C22H24N4O8 (P-1) by r2SCAN+rVV10 => me* at 4° from a 2.2 m0, effective electron mass at 5° to the b* axis 6.8 m0